Computed values

According to r²SCAN, Ag1 P1 Si1 in R3m (remark: signs depend on the cell's orientation) has a Pockels tensor component r33 of 0.72 pm/V, a Pockels tensor component r13 of 0.34 pm/V, a Pockels tensor component r22 of -0.30 pm/V and a Pockels tensor component r51 of -0.02 pm/V.

According to r²SCAN, Ag2 Ga2 S3 Te1 in C2 (remark: signs depend on the cell's orientation) has a Pockels tensor component r32 of -3.47 pm/V, a Pockels tensor component r43 of -3.36 pm/V, a Pockels tensor component r52 of -2.77 pm/V, a Pockels tensor component r63 of -2.68 pm/V, a Pockels tensor component r41 of -2.65 pm/V and a Pockels tensor component r22 of -1.80 pm/V.

According to r²SCAN, Ga1 Ir1 S1 in Pmn21 (remark: signs depend on the cell's orientation) has a Pockels tensor component r33 of 3.98 pm/V, a Pockels tensor component r51 of 1.91 pm/V, a Pockels tensor component r13 of 1.12 pm/V, a Pockels tensor component r23 of 0.12 pm/V and a Pockels tensor component r42 of -0.07 pm/V.

According to r2SCAN and r2SCAN+rVV10, Ba1 S2 Te1 in Imm2 (remark: signs depend on the cell's orientation) has a Pockels tensor component r51 of 4.30 pm/V, a Pockels tensor component r33 of 2.28 pm/V, a Pockels tensor component r42 of 1.97 pm/V, a Pockels tensor component r13 of 1.49 pm/V and a Pockels tensor component r23 of 0.61 pm/V.

At the r²SCAN level, InGa2N3 in Cc (remark: signs depend on the cell's orientation) shows a Pockels tensor component r33 of -1.50 pm/V, a Pockels tensor component r11 of 0.83 pm/V, a Pockels tensor component r62 of -0.66 pm/V, a Pockels tensor component r21 of -0.64 pm/V, a Pockels tensor component r13 of 0.50 pm/V and a Pockels tensor component r51 of 0.47 pm/V.

According to r2SCAN and r2SCAN+rVV10, Cd1 Mg2 Te5 Zn2 in I-4m2 (remark: signs depend on the cell's orientation) has a Pockels tensor component r13 of 3.22 pm/V and a Pockels tensor component r51 of 3.13 pm/V.

At the r²SCAN level, Hf3 N2 O3 in Cm (remark: signs depend on the cell's orientation) shows a Pockels tensor component r23 of 1.88 pm/V, a Pockels tensor component r53 of -1.64 pm/V, a Pockels tensor component r11 of 1.24 pm/V, a Pockels tensor component r31 of -1.05 pm/V, a Pockels tensor component r42 of 1.01 pm/V and a Pockels tensor component r62 of 1.00 pm/V.

At the r²SCAN level, Ge1 N4 Sn1 Zn2 in I-4 (remark: signs depend on the cell's orientation) shows a Pockels tensor component r51 of 0.56 pm/V, a Pockels tensor component r13 of 0.50 pm/V, a Pockels tensor component r63 of -0.47 pm/V and a Pockels tensor component r41 of -0.39 pm/V.

At the r²SCAN level, CeHf7O16 in P1 (remark: signs depend on the cell's orientation) shows a Pockels tensor component r32 of -5.07 pm/V, a Pockels tensor component r31 of -4.24 pm/V, a Pockels tensor component r61 of 3.48 pm/V, a Pockels tensor component r12 of 3.13 pm/V, a Pockels tensor component r62 of 2.58 pm/V and a Pockels tensor component r43 of -1.43 pm/V.

At the r2SCAN and r2SCAN+rVV10 level, N1 Se2 in P1 (remark: signs depend on the cell's orientation) shows a Pockels tensor component r42 of -0.21 pm/V, a Pockels tensor component r11 of -0.16 pm/V, a Pockels tensor component r13 of -0.12 pm/V, a Pockels tensor component r62 of -0.10 pm/V, a Pockels tensor component r23 of -0.04 pm/V and a Pockels tensor component r21 of -0.02 pm/V.

According to r2SCAN and r2SCAN+rVV10, Al1 Ga1 Se2 Te2 Zn1 in P1 (remark: signs depend on the cell's orientation) has a Pockels tensor component r63 of 3.57 pm/V, a Pockels tensor component r52 of 3.48 pm/V, a Pockels tensor component r41 of 3.44 pm/V, a Pockels tensor component r11 of 0.70 pm/V, a Pockels tensor component r43 of 0.65 pm/V and a Pockels tensor component r22 of 0.64 pm/V.

According to r2SCAN and r2SCAN+rVV10, ordered In0.5Al0.5Sb in R3m (remark: signs depend on the cell's orientation) has a Pockels tensor component r33 of -4.02 pm/V, a Pockels tensor component r22 of 2.61 pm/V, a Pockels tensor component r51 of 1.57 pm/V and a Pockels tensor component r13 of 1.32 pm/V.

According to r²SCAN, ordered Mg0.5Zn0.5S in Cm (remark: signs depend on the cell's orientation) has a Pockels tensor component r11 of -0.98 pm/V, a Pockels tensor component r23 of 0.91 pm/V, a Pockels tensor component r42 of 0.72 pm/V, a Pockels tensor component r21 of 0.52 pm/V, a Pockels tensor component r31 of 0.49 pm/V and a Pockels tensor component r53 of 0.48 pm/V.

According to r2SCAN and r2SCAN+rVV10, Ag2 As1 P1 Se4 in P1 (remark: signs depend on the cell's orientation) has a Pockels tensor component r52 of -2.02 pm/V, a Pockels tensor component r41 of -1.92 pm/V, a Pockels tensor component r33 of -1.55 pm/V, a Pockels tensor component r31 of -1.47 pm/V, a Pockels tensor component r51 of 1.31 pm/V and a Pockels tensor component r61 of -1.10 pm/V.

At the r2SCAN and r2SCAN+rVV10 level, WMoSeS3 in P-6m2 (remark: signs depend on the cell's orientation) shows a Pockels tensor component r22 of 0.24 pm/V.

According to r2SCAN and r2SCAN+rVV10, B2 Ca1 H10 N2 in C2 (remark: signs depend on the cell's orientation) has a Pockels tensor component r32 of 0.07 pm/V and a Pockels tensor component r52 of -0.02 pm/V.

At the r²SCAN level, Al1 Ca1 N3 Si1 in P21 (remark: signs depend on the cell's orientation) shows a Pockels tensor component r32 of -0.12 pm/V and a Pockels tensor component r63 of 0.10 pm/V.

According to r2SCAN and r2SCAN+rVV10, Ga1 In1 P2 S8 in P222 (remark: signs depend on the cell's orientation) has a Pockels tensor component r41 of -2.50 pm/V, a Pockels tensor component r52 of -1.13 pm/V and a Pockels tensor component r63 of -0.89 pm/V.

According to r2SCAN and r2SCAN+rVV10, Ag2 Mg1 Si1 Te4 in I-42m (remark: signs depend on the cell's orientation) has a Pockels tensor component r63 of 5.30 pm/V and a Pockels tensor component r41 of 4.82 pm/V.

According to r²SCAN, Cu2 Ga2 S3 Se1 in C2 (remark: signs depend on the cell's orientation) has a Pockels tensor component r43 of -1.97 pm/V, a Pockels tensor component r32 of -1.94 pm/V, a Pockels tensor component r63 of -1.54 pm/V, a Pockels tensor component r52 of -1.50 pm/V, a Pockels tensor component r41 of -1.43 pm/V and a Pockels tensor component r12 of 1.41 pm/V.

According to r2SCAN and r2SCAN+rVV10, AgBi5S8 in F-43m (remark: signs depend on the cell's orientation) has a Pockels tensor component r41 of -2.54 pm/V.

At the r2SCAN and r2SCAN+rVV10 level, ordered Mg0.4Cd0.6Se in I-4m2 (remark: signs depend on the cell's orientation) shows a Pockels tensor component r51 of 2.67 pm/V and a Pockels tensor component r13 of 2.48 pm/V.

At the r2SCAN and r2SCAN+rVV10 level, F3 In1 Sn1 in Cm (remark: signs depend on the cell's orientation) shows a Pockels tensor component r21 of -3.75 pm/V, a Pockels tensor component r33 of 3.25 pm/V, a Pockels tensor component r53 of -2.53 pm/V and a Pockels tensor component r51 of -1.90 pm/V.

According to r²SCAN, BaGeB2S6 in P1 (remark: signs depend on the cell's orientation) has a Pockels tensor component r62 of -0.65 pm/V, a Pockels tensor component r63 of 0.48 pm/V, a Pockels tensor component r42 of 0.48 pm/V, a Pockels tensor component r41 of 0.46 pm/V, a Pockels tensor component r52 of 0.44 pm/V and a Pockels tensor component r23 of 0.09 pm/V.